| Formula | Symmetry | Theory | Curie temperature [K] | Molecular-field ordering temperature [K] | Weiss temperature [K] | Width of the magnon spectrum [meV] |
|---|---|---|---|---|---|---|
| Y5Sc | Cmmm | DFT (r2SCAN) | 640 | 835 | 826 | 1230 |